Formula & Space group & System & Functional & Remark & Result \\
\hline
AgGaSeS & Cc & - & r²SCAN's bands fitted to HSE06's (with spin-orbit coupling) & - & HSE06 band gap of the underlying bands, including spin–orbit coupling 1.84 eV \\
MnNiSb4 & P2/m & - & r²SCAN & - & ΔHf -0.14 eV per atom \\
Sr2NiCuAl4 & Amm2 & - & r²SCAN & - & size of the Cu NMR quadrupolar coupling CQ 10.3 MHz; highest-frequency Cu NQR line 5.71 MHz \\
RbGdTe2 & R-3m & - & r²SCAN & - & elastic constant C33 48.45 GPa; elastic constant C44 19.70 GPa; maximum local spin moment 6.784 μB; νH 0.247; longitudinal wave speed cL in a polycrystal 3.128 km/s; polycrystalline transverse sound velocity 1.813 km/s \\
Ta2GaC MAX phase (10-10) & P63/mmc & outermost layer Ta2Ga, subsurface Ta2Ga & r²SCAN & - & work function Φ 4.22 eV \\
TiC(111) contact to 4H-SiC(000-1) with interstitial H at the interface & - & areal density 3.05 × 10¹⁴ cm⁻² & HSE & the reference site may not be converged; a lone dopant may differ; an idealized interface; the same calculation in r2SCAN failed its lab check on Si and Ge & ΔE_seg from 4H-SiC -1.96 eV; interfacial segregation energy relative to bulk TiC 0.19 eV; E_seg(from bulk 4H-SiC) − E_seg(from bulk TiC) -2.15 eV \\
InRhS3 & I41/amd & temperature: 600, bands: hse06, carriers: electrons, doping: 19 & AMSET without the carriers' screening of phonons (r²SCAN's bands fitted to HSE06's, with spin-orbit coupling) & - & AMSET-predicted Seebeck coefficient α at 600 K for 10¹⁹ cm⁻³ electron doping -300 uV/K; AMSET-calculated power factor (PF) at 600 K, maximised over electron concentration 7.2 μW/(cm K²); AMSET-calculated best-axis power factor (PF) at 600 K, maximized over electron concentration 8.3 μW/(cm K²); thermoelectric power factor (PF) anisotropy ratio, best/worst axis, with electron doping optimised for the best axis (AMSET, T = 600 K) 1.7; maximum n-type thermoelectric figure of merit at 600 K for an assumed κL 0.35 \\
Sr2Ag4In5 & Fmmm & - & r²SCAN & - & average QTAIM atomic volume of Sr 21.6 Å^3; average QTAIM atomic volume of Ag 25.4 Å^3; average QTAIM atomic volume of In 27.1 Å^3 \\
Ag2SnCdCl6 & R3 & - & SCAN & doubtful: it includes the strain energy of another functional's geometry & ΔHf -0.96 eV per atom \\
Hf3WN6 & Pcca & - & r²SCAN & - & ΔHf -1.46 eV per atom \\
Al4PAsSb2 & P-4m2 & - & r²SCAN & - & lowest Γ-point phonon frequency excluding acoustic modes (imaginary reported as negative) 65.55 cm-1 \\
CaLa2N & P-3m1 & - & r²SCAN+rVV10 & - & wavelength of the dip in reflectivity 400 nm; reflectivity at the bottom of the spectral dip 16 % \\
Mg2SnSiN4 & I-42m & - & r²SCAN & - & K0 164 GPa \\
In2Se3-oct on SnS2 & - & - & HSE06 with r²SCAN's spin-orbit shift & - & computed band gap of the bottom layer 2.46 eV; computed band gap of the top layer 1.50 eV \\
Sr3Ru2O7 & Ccce & - & r²SCAN & - & density 6.09 g cm⁻³; decomposition energy ΔEd (compound minus competing phases) -1 meV per atom; atomization energy per atom 5.39 eV per atom; DOS at the Fermi level 0.24 per eV per atom \\
Pb4I3Br5 & P3m1 & - & r²SCAN+rVV10 & - & n(Pb 6s) per atom summed over filled states 2.0; centre of gravity of the occupied Pb 6s states with respect to the top of the valence band -6.60 eV; n(Pb 6p) per atom summed over filled states 1.5; n(I 5p) per atom summed over filled states 5.2; centre of gravity of the occupied I 5p states with respect to the top of the valence band -1.23 eV; n(Br 4p) per atom summed over filled states 5.4 \\
BiInSeS2 & P21/m & - & r²SCAN+rVV10 shifted to the HSE06 gap & - & computed absorption edge offset above Eg 0.44 eV; optical absorption edge at 10 μm⁻¹ (direct transitions only) 2.61 eV; direct contribution to the absorption coefficient at 589 nm 0.00 per μm; maximum theoretical PV efficiency for a 0.5-micrometer-thick absorber (direct absorption only) 12.5 % \\
Ta3AsSe2 & P-62m & - & GGA-PBEsol & - & volume per atom 17.1 Å3/atom \\
MgSnAsP & I212121 & aluminum atom occupying a magnesium lattice site & HSE & - & (+/0) charge transition level above the VBM 1.70 eV; (+/0) charge transition level below the CBM 0.02 eV \\
Mg2GaPN4 & Pmn21 & antisite magnesium on the gallium sublattice & HSE & further charges may be stable & (0/-) charge transition level above the VBM 0.56 eV; (0/-) charge transition level below the CBM 3.49 eV \\
CdTe & - & He migration by the interstitial mechanism, zinc-blende, charge 0 & HSE & this method missed its lab check & E_mig for diffusion in three dimensions 0.38 eV \\
NaAl(CN2)2 & Pbcn & - & r²SCAN shifted to the HSE06 gap & - & optical absorption edge at 1 μm⁻¹ (direct transitions only) 5.45 eV; computed absorption edge offset above Eg 0.51 eV; optical absorption edge at 10 μm⁻¹ (direct transitions only) 6.06 eV; direct contribution to the absorption coefficient at 589 nm 0.00 per μm; maximum theoretical PV efficiency for a 0.5-micrometer-thick absorber (direct absorption only) 0.0 % \\
ZrO2(101) [P42/nmc] with a SrF2(111) [Fm-3m] overlayer & - & - & r²SCAN+rVV10 with HSE06 band edges & - & valence-band offset (film minus the substrate) -2.36 eV; conduction-band offset (film minus the substrate) 1.02 eV \\
CrB3 & R-3m & - & TM & doubtful: the average over energy may be far from the value at the Fermi level itself, and can even change the other way & near-Fermi-level density of states (DOS, window half-width ≈ 0.2 eV) 0.163 states/eV per atom \\